Calculations on the (100) facet of Ba₂Cr₃As₂O₂ [#139] (terminated by Ba₂Cr₃As₂O₂ over Ba₂Cr₃As₂O₂) with r2SCAN yield an outer atoms move out from slab middle (Ba) of -0.21 Å and an outer atoms move out from slab middle (As) of 0.03 Å. With r2SCAN, we obtain for HoTl₃ [#221] an elastic constant (C11) of 72.7 GPa, an elastic constant (C12) of 47.5 GPa and an elastic constant (C44) of 21.3 GPa. With r2SCAN with spin–orbit coupling, we obtain for n-type carriers in Rb₃IO₅ [#63] a Seebeck coefficient at 900 K (doping 1e+18 per cm³) of -574 μV/K, a Seebeck coefficient at 900 K (doping 1e+19 per cm³) of -377 μV/K, a Seebeck coefficient at 900 K (doping 1e+20 per cm³) of -190 μV/K and a Seebeck coefficient at 900 K (doping 1e+21 per cm³) of -52 μV/K. Calculations on Cd₂HgS₂Te [#8] (under 2 GPa pressure) with HSE06 yield a lattice constant a of 14.20 Å, a lattice constant b of 4.280 Å, a lattice constant c of 6.025 Å, a density of 6.179 g/cm³, a mean distance to the nearest neighbour of 2.571 Å and a shortest distance from Hg to its first shell of neighbours of 2.552 Å. With r2SCAN+rVV10, we obtain for hexagonal ZnTe [#186] a mean Bader basin volume (Zn) of 16.8 Å³ and a mean Bader basin volume (Te) of 39.5 Å³. With HSE06, we obtain for the (100) facet of Zn₄P₆N₁₂Te [#217] (terminated by a half layer of P over 2 Zn, from the bulk band edges) a surface electron affinity of 1.09 eV. Calculations on ordered Mg₀.₅Zn₀.₅S₀.₇₅Te₀.₂₅ [#160] (+0.75% biaxial strain parallel to (0001)) with r2SCAN yield a volume of 23.7 Å³/atom. With r2SCAN, we obtain for Cu₇Ag [#12] a permittivity at 633 nm (ε1) of -11 and a permittivity at 633 nm (ε2) of 7.5. Calculations on TlSmSe₂ [#166] (at a temperature of 300 K) with r2SCAN+rVV10 yield a lattice thermal conductivity of 1.5 W/(m K), an isotopically pure lattice thermal conductivity of 1.6 W/(m K), a lattice thermal conductivity in 100 nm grains of 1.2 W/(m K), a lattice thermal diffusivity of 1.1 mm²/s, an isochoric heat capacity of 1.37 MJ/(m³ K) and a heat capacity weighted anharmonic linewidth percent of frequency of 2.5. With r2SCAN+U+rVV10, we obtain for RbTlMnBr₆ [#163] an energy above hull of 186 meV/atom, a density of 4.36 g/cm³ and a formation energy with spin-orbit coupling of -0.937 eV/atom. Calculations on La2Ir3PtAs4 [P-4m2] with r2SCAN yield a log moment slope with log volume of 2.06 and a hydrostatic bulk modulus of 154 GPa. Calculations on C₁₈H₂₆N₄O₁₂Zn [#2] with r2SCAN+rVV10 yield an elastic constant (C44) of 11.9 GPa, an elastic constant (C55) of 14.0 GPa, an elastic constant (C66) of 11.0 GPa, an elastic constant (C14) of 7.3 GPa, an elastic constant (C15) of -6.6 GPa and an elastic constant (C16) of -9.3 GPa. Calculations on Ba3SnTeS4 [Cmcm] with r2SCAN and r2SCAN+rVV10 yield a static permittivity of 17.1. Calculations on ZnCrP₂O₇ [#2] with r2SCAN with spin–orbit coupling yield a magnetic anisotropy constant of 0.47 MJ/m³ and a magnetic anisotropy energy of 0.37 meV per magnetic atom. With r2SCAN, we obtain for SrPd5As2 [Immm] an elastic constant (C11) of 141 GPa, an elastic constant (C12) of 77.3 GPa, an elastic constant (C13) of 82.8 GPa, an elastic constant (C22) of 215 GPa, an elastic constant (C23) of 87.3 GPa and an elastic constant (C33) of 156 GPa. Calculations on Li3Ca2NpS6 [C2/m] with r2SCAN yield an electron density of states mass of 8.4 m_e, an effective density of conduction states at 300 K of 6.1e+20 per cm³, a distance to the next conduction band of its spin of 0.00 eV, a hole mass of 6.0 m_e, a hole density of states mass of 7.3 m_e and an effective density of valence states at 300 K of 5e+20 per cm³. With r2SCAN, we obtain for Ho₅Ni₂Bi [#140] a volume of 24.2 Å³/atom. Calculations on Ba₂PdZn₅ [#63] with r2SCAN yield a colour CIELAB (L*) of 85, a colour CIELAB (a*) of -2, a colour CIELAB (b*) of 6 and a colour CIELAB (C*) of 6. With GFN1-xTB (tight binding), we obtain for Ga₄NP₃ [#156] (+2% strain along [11̄00], no Poisson relaxation) an energy relative to the unstrained cell of 3.099 meV/atom and a uniaxial stress, positive in tension of 2.379 GPa. With r2SCAN, we obtain for Zn₇P₁₀ [#43] (at a temperature of 300 K) a frequency below which heat is carried (50%) of 29 cm-1 and a frequency below which heat is carried (90%) of 138 cm-1. With r2SCAN, we obtain for MgCoGe2 [Cmcm] a states at the Fermi level of 0.33 per eV per atom. Calculations on Mn₂GaCr₃Se₈ [#166] with r2SCAN shifted to the HSE06 gap yield a refractive index at 589 nm (across c) of 3.77 and a refractive index at 589 nm (along c) of 3.92. With MACE-MPA-0 (machine-learned potential), we obtain for Ta₆FeBi₂ [#189] (in the unit cell of Ta₆FeSb₂) a shear modulus (Hill average) of 67.02 GPa, a Young's modulus (Hill average) of 183.8 GPa, an elastic constant C11 of 305.6 GPa, an elastic constant C12 of 207.9 GPa, an elastic constant C13 of 200.5 GPa and an elastic constant C33 of 311.3 GPa. With HISS, we obtain for NbGe2 [I4/mmm] (-0.75% biaxial strain in the (001) plane) a density of states within about 0.2 eV of the Fermi level of 0.230 states/eV per atom, a mean Fermi velocity of 9.066 10⁵ m/s, an energy relative to the unstrained cell of 2.325 meV/atom and a mean in-plane stress, positive in tension of -2.912 GPa. Calculations on the N_O–Vac_O complex in theta-Al₂O₃ with r2SCAN yield a binding energy (positive if they attract) (N_O(+1) + v_O(+2) → N_O–v_O(+3)) of -0.89 eV, a binding energy (positive if they attract) (N_O(-1) + v_O(+2) → N_O–v_O(+1)) of 1.58 eV and a binding energy (positive if they attract) (N_O(-1) + v_O(0) → N_O–v_O(-1)) of 0.23 eV. With phonons at Γ and the response to a field (r2SCAN), we obtain for Ag2CdSiSeS3 [Cm] a static permittivity, as AMSET was given it of 9.3 and a polar phonon's effective energy of 27 meV. With HSE06, we obtain for Sr₂Fe₂As₂N [#12] a computed least direct gap of 1.27 eV. With r2SCAN, we obtain for In₂O₃ [#148] (+0.75% shear, axes [112̄0] and [11̄00]) a lowest optical phonon at the zone centre (negative if imaginary) of 112.0 cm⁻¹, a mean electronic relative permittivity of 4.252 and a long-wavelength refractive index (mean over directions) of 2.062. Measurements on unstrained In2O3 (Ia-3) find an electronic permittivity of 3.95. Measurements on unstrained In2O3 (cubic, Tl2O3 type, Ia-3) find a refractive index of 2.08 (at 589.3 nm). Calculations on defect chalcopyrite HgIn₂Te₄ with HSE06 yield a computed least direct gap of 1.31 eV. Experimentally, HgIn2Te4 (I-4) has a band gap of 0.86 eV (defect chalcopyrite (uncertain), 298 K). With r2SCAN+rVV10, we obtain for Ac₂MgN₂Br₂ [#139] a nearest neighbours (Mg–N) of 2.13 Å, a nearest neighbours (Ac–N) of 2.66 Å and a nearest neighbours (Mg–Br) of 3.08 Å. Calculations on Y₂W₃O₁₂ [#167] with r2SCAN yield a shear modulus of 15 GPa and a Young's modulus of 41 GPa. Calculations on ZnIrSbO₆ [#102] with r2SCAN yield a rms displacement along one axis at 0 K (Zn) of 0.040 Å, a rms displacement along one axis at 0 K (Ir) of 0.024 Å, a rms displacement along one axis at 0 K (Sb) of 0.028 Å and a rms displacement along one axis at 0 K (O) of 0.053 Å.